{"formula": "LaBi5Al2O12", "sg": "Cm", "xc": "r²SCAN", "unit cell volume (40 atoms) [Å³]": 602.8, "volume per atom [Å³]": 15.07}
{"formula": "GeSnSSe", "sg": "P4/mmm", "xc": "PET-MAD-S 1.6 (machine-learned potential)", "unit cell volume [Å³]": 94.84, "number of formula units Z": 1}
{"formula": "MnFePtNi", "sg": "Pmmm, No. 47", "xc": "AM05", "unit cell volume [Å³]": 48.12, "number of atoms in the cell": 4}
{"formula": "CuGaGe2Te6", "sg": "C222", "xc": "HSE06", "unit cell volume [Å³]": 620.4, "number of atoms in the cell": 20}
{"formula": "ordered ZnSiP0.5SbAs0.5", "sg": "C2, No. 5", "xc": "PBEsol+D3(BJ)", "unit cell volume (16 atoms) [Å³]": 369.3, "volume per atom [Å³]": 23.08}
{"formula": "NbSi2C3", "sg": "I-4m2, No. 119", "xc": "r²SCAN", "unit cell volume [Å³]": 139.9, "number of atoms in the cell": 12}
{"formula": "SrCa2LaIr", "sg": "P4/mmm, No. 123", "xc": "PBEsol", "unit cell volume [Å³]": 177.7, "number of atoms in the cell": 5, "volume per atom [Å³]": 35.53}
{"formula": "ordered Hf0.5Zr0.5O2", "sg": "Pc, No. 7", "xc": "PBEsol", "unit cell volume [Å³]": 132.7, "number of atoms in the cell": 12}
{"formula": "Ti5C2N3", "sg": "C2/m, No. 12", "xc": "PBEsol", "unit cell volume (Z = 2) [Å³]": 190.4}
{"formula": "LiAuF2", "sg": "R-3m", "xc": "SevenNet-0 (machine-learned potential)", "unit cell volume (hexagonal axes) [Å³]": 149.6, "number of formula units Z": 3}
{"formula": "Hf3Al3C5", "sg": "P6_3/mmc, No. 194", "xc": "r²SCAN", "unit cell volume (22 atoms) [Å³]": 261.1}
{"formula": "SnReTe4", "sg": "P3m1, No. 156", "xc": "rev-vdW-DF2", "unit cell volume [Å³]": 170.0, "number of formula units Z": 1}
{"formula": "Ta2MoGa", "sg": "Fm-3m, No. 225", "xc": "PET-MAD-S 1.6 (machine-learned potential)", "unit cell volume [Å³]": 260.1, "number of atoms in the cell": 16, "volume per atom [Å³]": 16.26}
{"formula": "Co3Ge7", "sg": "Im-3m", "xc": "r²SCAN", "unit cell volume [Å³]": 576.0, "number of formula units Z": 4, "volume per atom [Å³]": 14.40}
{"formula": "ZrTa2Al4", "sg": "I4/mmm", "xc": "r²SCAN", "unit cell volume (14 atoms) [Å³]": 243.3, "volume per atom [Å³]": 17.38}
{"formula": "Zn3MoN4", "sg": "I-42m, No. 121", "xc": "HSE06", "unit cell volume [Å³]": 194.4, "number of formula units Z": 2}
{"formula": "Tl2CuCl2Br2", "sg": "I4/mmm", "xc": "r²SCAN", "unit cell volume (Z = 2) [Å³]": 383.8}
{"formula": "Mg3As2", "sg": "Pn-3m, No. 224", "xc": "LDA", "unit cell volume (Z = 2) [Å³]": 227.3}
{"formula": "chalcopyrite CuGaSe2", "xc": "PBEsol", "unit cell volume (Z = 4) [Å³]": 344.4}
{"formula": "HfSiGe2", "sg": "P-4m2, No. 115", "xc": "LDA", "unit cell volume (Z = 1) [Å³]": 94.99}
{"formula": "MoCoAl2", "sg": "P4/mmm, No. 123", "xc": "PBEsol", "unit cell volume (4 atoms) [Å³]": 52.60}
{"formula": "IrB", "sg": "P6_3/mmc, No. 194", "xc": "PBEsol", "unit cell volume (4 atoms) [Å³]": 41.23}
{"formula": "CdHfSi2O7", "sg": "C2, No. 5", "xc": "PET-OMat-S (machine-learned potential)", "unit cell volume (22 atoms) [Å³]": 276.4}
{"formula": "TaAl2", "sg": "Cmmm", "xc": "PET-OMat-S (machine-learned potential)", "unit cell volume [Å³]": 194.8, "number of atoms in the cell": 12, "volume per atom [Å³]": 16.23}
{"formula": "Sc2Mg8Ag", "sg": "P4/mmm", "xc": "r²SCAN", "unit cell volume [Å³]": 249.5, "number of atoms in the cell": 11}
{"formula": "SrTiF6", "sg": "Fm-3m, No. 225", "xc": "r²SCAN", "unit cell volume [Å³]": 629.9, "number of atoms in the cell": 32}
{"formula": "bcc Ta", "xc": "spline MEAM (force field)", "unit cell volume (2 atoms) [Å³]": 36.71, "volume per atom [Å³]": 18.35}
{"formula": "TiHfCr", "sg": "Imma, No. 74", "xc": "r²SCAN", "unit cell volume [Å³]": 198.6, "number of formula units Z": 4}
{"formula": "cubic Laves phase ZrNi2", "xc": "TM", "unit cell volume [Å³]": 327.7, "number of atoms in the cell": 24}
{"formula": "CrRu3Si3", "sg": "Pnma", "xc": "r²SCAN", "unit cell volume [Å³]": 353.1, "number of formula units Z": 4, "volume per atom [Å³]": 12.61}
{"formula": "CdPbSeTe", "sg": "P4/nmm, No. 129", "xc": "r²SCAN", "unit cell volume [Å³]": 237.1, "number of formula units Z": 2}
{"formula": "Cu2Al2S2TeSe", "sg": "P1", "xc": "SevenNet-0 (machine-learned potential)", "unit cell volume [Å³]": 173.2, "number of formula units Z": 1}